First-principles data

Calculations on TiNi5As in P4/mmm with PBEsol yield a cell volume V (7 atoms) of 84.64 Å³.
Calculations on Al2NP in R3m with HSE06+D3(BJ) yield a volume of the conventional unit cell (hexagonal axes) of 174.2 Å³ and a number of atoms in the cell of 12.
Calculations on HfTaIr6 in Fm-3m with PBEsol yield a unit-cell volume of 475.2 Å³ and a number of atoms in the cell of 32.
Calculations on Au3In in Pm-3m with r2SCAN yield a unit cell volume (Z = 1) of 73.75 Å³.